Calculated properties

| formula | space group | method | r²SCAN percentage of the remaining modes' thermal expansion offset at room temperature by modes that stiffen with increasing volume [%] |
|---|---|---|---|
| BaCu2Se2 | I4/mmm | r²SCAN | 0.0 |
| CaAgSb | P63mc | r²SCAN | 0.0 |